Na₇Se₆U (R3)
functional: r²SCAN+rVV10
magnetic moment per formula unit: 0.00 μB

Al₈Fe₄Th (I4/mmm)
functional: DFT (r2SCAN)
magnetic moment per formula unit: 0.00 μB

MgZr2H6 (R-3m)
functional: DFT (r2SCAN)
magnetic moment per formula unit: 0.00 μB

Ca3UAs4 (I4/mmm)
functional: r²SCAN+rVV10
magnetic moment per formula unit: 0.00 μB

CrRh₄ (I4/m)
functional: PBEsol+SOC
magnetic moment per formula unit: 1.32 μB

B2 CoFe (Pm3̄m)
functional: DFT (r2SCAN)
magnetic moment per formula unit: 4.77 μB

CaMnO₆Rh₂ (P6₃/mcm)
functional: r²SCAN+U
magnetic moment per formula unit: 0.00 μB

PuSb2 (Cmce)
functional: r²SCAN+rVV10
magnetic moment per formula unit: 0.00 μB